First-principles data

Q: What does r²SCAN+U give for MnLi$_4$OF$_4$ (P4/nmm, no. 129)?
A: The volume of the unit cell (20 atoms) is 178.8 Å³.

Task: estimate the r2SCAN result for LaNi3Ga2 (P6/mmm).
Answer: volume of the unit cell 93.42 Å³ and number of atoms in the cell 6

Q: What does r²SCAN+D3(BJ) give for RuSe2 (P63/mmc)?
A: The volume of the unit cell (6 atoms) is 121.6 Å³ and the volume per atom is 20.26 Å³.

Q: What does PBEsol give for WNbO$_5$ (I4mm, no. 107)?
A: The volume of the unit cell is 256.4 Å³, the number of atoms in the cell is 14 and the volume per atom is 18.31 Å³.

Task: estimate the PBEsol result for rhodochrosite (manganous carbonate).
Answer: volume of the unit cell (hexagonal axes) 300.1 Å³ and number of formula units Z 6

Q: What does r²SCAN+U give for Mg3NiO4 (Pm-3m)?
A: The volume of the unit cell (Z = 1) is 74.16 Å³ and the volume per atom is 9.270 Å³.

Q: What does r²SCANh give for RhGa$_{13}$In$_2$O$_{24}$ (P1, no. 1)?
A: The volume of the unit cell is 865.6 Å³, the number of formula units Z is 2 and the volume per atom is 10.82 Å³.

Q: What does HSE06+D3 give for C$_7$H$_4$BrNSe (P2$_1$, no. 4)?
A: The volume of the unit cell is 379.7 Å³, the number of atoms in the cell is 28 and the volume per atom is 13.56 Å³.